Calculated properties

crystal & symmetry & theory & unit cell volume [Å³] & number of atoms in the cell \\
\hline
AlV4S8 & F-43m & r²SCAN0 & 974.5 & 52 \\